Calculated properties

crystal; theory; electronic permittivity; refractive index; birefringence; reflectance below the gap; electronic polarisability [Å³ per formula unit]
monoclinic double perovskite NiSr₂TeO₆; HSE06; 3.79; 1.95; 0.013; 0.103; 14.3